Computed values

Task: estimate the BLYP result for HfSeH2 (space group R3m).
Answer: volume of the unit cell (hexagonal axes) 152.2 Å³, number of formula units Z 3 and volume per atom 12.68 Å³

Task: estimate the DFT-PBEsol result for yttrium dialuminide (space group P6/mmm).
Answer: volume of the unit cell 61.46 Å³ and number of formula units Z 1